DFT results

crystal  symmetry  case  functional  remark  highest power factor over relaxation time (300 K) [×10¹⁰ W/(m K² s)]  highest power factor over relaxation time (600 K) [×10¹⁰ W/(m K² s)]  highest power factor over relaxation time (900 K) [×10¹⁰ W/(m K² s)]
RbCu2Br3  Cmcm  holes  r²SCAN with spin–orbit coupling  The holes are so heavy that they may hop rather than move in bands, which the calculation assumes  5.5  6.6  7.5
BiTaO4  P-1  holes  r²SCAN with spin–orbit coupling  -  7.2  12  16